PBEsol run on CoPd5Ni6 (Pmm2) finished: unit cell volume (Z = 1) = 148.0 Å³